r2SCAN meta-GGA gives a Ni-for-Au substitution in Au2Zn3 (space group P-3m1) (1 in 18) a ΔE_sub of 0.35 eV.